First-principles data

Q: What does r2SCAN give for a dilute Sb impurity in NbP (space group I41md) (remark: it replaces P; with a chemical potential of -1.6 eV for the replaced atom)?
A: The heat of solution from its element is 1.03 eV.

Task: estimate the r2SCAN result for Co2TiZr (space group P4/mmm).
Answer: electrons per atom (filled shells, Zr 4d) 3.2, band centre from the Fermi level (filled shells, Zr 4d) -2.44 eV, electrons per atom (filled shells, Ti 3d) 2.9, band centre from the Fermi level (filled shells, Ti 3d) -2.21 eV, electrons per atom (filled shells, Co 3d) 7.8 and band centre from the Fermi level (filled shells, Co 3d) -2.50 eV

Task: estimate the r²SCAN+rVV10 result for MgSi2Se5 (space group C2/m).
Answer: density 3.82 g/cm³, energy above competing phases 43 meV/atom and cohesive energy 3.83 eV/atom

Task: estimate the r²SCAN+rVV10 result for Ta0.53La0.21Si0.18Ti0.08O2.16 glass (remark: a learned potential made the glass; this method failed its lab check; its conductivities tend to be low).
Answer: Allen-Feldman thermal conductivity (100 K) 0.335 W/(m K), Allen-Feldman thermal conductivity (150 K) 0.446 W/(m K), Allen-Feldman thermal conductivity (200 K) 0.528 W/(m K), Allen-Feldman thermal conductivity (250 K) 0.588 W/(m K), Allen-Feldman thermal conductivity (400 K) 0.693 W/(m K) and Allen-Feldman thermal conductivity (500 K) 0.728 W/(m K)

Task: estimate the HSEsol result for SnGe (space group C2/m) (external pressure of 2 GPa) (remark: doubtful).
Answer: theoretical smallest direct gap 0.323 eV

Q: What does r2SCAN give for SnRhRuFe (space group F-43m)?
A: The states at the Fermi level is 0.52 per eV per atom.

Task: estimate the r2SCAN result for AgCu2SbSe4 (space group I-42m).
Answer: plasma frequency 0.43 eV, rms Fermi velocity 2.08 ×10⁵ m/s, resistivity times mean free path 580 ×10⁻¹⁶ Ω m², lowest plasma frequency 0.41 eV, highest plasma frequency 0.45 eV and resistivity times mean free path along best axis 555 ×10⁻¹⁶ Ω m²

Task: estimate the PBEsol result for CoPt2Cu (space group P4/mmm).
Answer: density of states within about 0.2 eV of the Fermi level 0.743 states/eV per atom, mean Fermi velocity 4.268 10⁵ m/s, spin polarisation near the Fermi level -41.85 %, shear modulus (Hill average) 102.9 GPa, Young's modulus (Hill average) 269.9 GPa and elastic constant C11 425.8 GPa